| compound | space group | theory | result |
|---|---|---|---|
| Ti3NbIn2C2 | P3m1, trigonal | r²SCAN | energy above hull 0.0 meV/atom; cohesive energy 5.80 eV/atom; states at Fermi level 0.29 per eV per atom; unenhanced Sommerfeld coefficient 5.52 mJ/(mol K²); density 6.71 g/cm³ |
| Sc2HfGa2 | P4/mbm, tetragonal | r²SCAN | energy above hull 100 meV/atom; cohesive energy 4.53 eV/atom; states at Fermi level 0.85 per eV per atom; unenhanced Sommerfeld coefficient 10.00 mJ/(mol K²); density 6.81 g/cm³; formation energy with spin-orbit coupling -0.507 eV/atom |